Simulation summary

With PET-MAD-S 1.6 (machine-learned potential), we obtain for orthorhombic Mo₂RhCo [Pmmm, no. 47] (+3.6% uniaxial strain along [001]) a lowest Γ-point phonon frequency excluding acoustic modes (imaginary reported as negative) of 120.1 1/cm.
With r2SCAN+rVV10, we obtain for the monoclinic InTeS(001) surface [P2₁/c, no. 14] (InTeS-terminated, with InTeS beneath) a Te surface-atom displacement along the outward normal, referenced to the slab center of 0.39 angstrom, a S surface-atom displacement along the outward normal, referenced to the slab center of 0.30 angstrom and an In surface-atom displacement along the outward normal, referenced to the slab center of -0.48 angstrom.
Calculations on a neutral Mg vacancy in BaMgAg [I4/mmm] (30-atom cell) with r2SCAN+SOC yield a near-Fermi-level density of states (DOS, window half-width ≈ 0.4 eV) of 0.706 states/eV per atom.
Calculations on Rb2AuCuSe2 [C2/m] with r2SCAN meta-GGA yield a lowest Γ-point phonon frequency excluding acoustic modes (imaginary reported as negative) of 25.76 1/cm, an ε_∞ (isotropic average) of 4.435 and a direction-averaged n(0) of 2.106.